crystal  space group  case  method  remark  electron effective mass m* [m₀]
Ca3BiRu4O14  R-3m  -  DFT (r2SCAN)  -  1.40
KSrBi  P4/nmm  -  TASK  -  0.27
La2MgCrO6  C2/m  -  r2SCAN+U  -  2.40
CeMoBO6  P21/c  -  r2SCAN+U  -  7.60
Ba2SrTi3O9  Cm  -  vdW-DF-C09  -  0.70
LiNiSnO4  Imma  -  r2SCAN+U  -  2.30
CeAcPa2O8  I-4m2  -  DFT (r2SCAN)  -  3.70
CaGeO2(OH)2  Cc  -  DFT (r2SCAN)  -  0.46
CdZn2Cl6  C2/c  -  r2SCAN+rVV10  -  0.49
HfSe2Br2  P-1  -  rVV10  -  1.17
Ag2P2O5F2  C2/c  -  r2SCAN+rVV10  -  0.50
Ba4Pd3ThO12  R-3m  -  DFT (r2SCAN)  -  8.60
LiCdF3  P6322  -  DFT (r2SCAN)  -  0.56
C10H9N3  P-1  at 1 GPa  r2SCAN+D3(BJ)  doubtful  6.48
Li4CrOsO6  C2  -  r2SCAN+U  -  7.60
KTl2InBr4  P2/m  -  r2SCAN+rVV10  -  0.35
Cs2SI2Cl2Br2  Fmmm  -  DFT (PBEsol)  doubtful  0.14
TeS  P1  -  r2SCAN+rVV10  -  0.58
Rb4EuBr6  R-3c  -  r2SCAN+rVV10  -  0.37
LiLuPtSn  F-43m  -  DFT-LDA  doubtful  1.23
La9InGe3S21  R3  -  DFT (r2SCAN)  -  1.10
CaZn2TcN4  Pmn21  -  DFT (r2SCAN)  -  3.60
Zn6Ta3VO16  Cm  -  r2SCAN+D3(BJ)-ATM  doubtful  8.51
GaGeSe3  P-31m  -  r2SCAN+rVV10  -  0.13
LiAgMn2Cl6  R3  -  r2SCAN+U  -  0.48
Ba3Bi2S8  P-3m1  -  MS1  -  0.30
C4H6N4O3S2  P-1  -1% biaxial strain in the (100) plane  r2SCAN+D3(BJ)  doubtful  3.20
BaSrSn2Se4  P2/m  -  DFT (r2SCAN)  -  0.24
Ba7Ir(BO3)6  R-3  -  DFT (r2SCAN)  -  29.00
BiGaTe  Pm  -  r2SCAN+rVV10  -  0.25
Cs2UCl6  P-3m1  -  r2SCAN+U  -  14.00
Ca6RuO8  Fm-3m  -  DFT (r2SCAN)  -  29.00